crystal	space group	case	method	result
Li3P7	P212121	holes	HSE06 + spin-orbit coupling	Seebeck coefficient at 300 K (doping 1e+18 per cm³) 564 μV/K; Seebeck coefficient at 300 K (doping 1e+19 per cm³) 367 μV/K; Seebeck coefficient at 300 K (doping 1e+20 per cm³) 181 μV/K; Seebeck coefficient at 300 K (doping 1e+21 per cm³) 47 μV/K
TlAg₂IrCl₆	R3̄, No. 148	-	DFT-HSE06	calculated least direct gap 3.32 eV; calculated band gap with spin-orbit coupling 3.04 eV; calculated least direct gap with spin-orbit coupling 3.23 eV